V3CrPt12 (P4/mmm) was studied in r²SCAN + SOC, where its orbital moments (spins along c, Cr) equals 0.073 μB and its orbital moments (spins along a, Cr) equals 0.074 μB.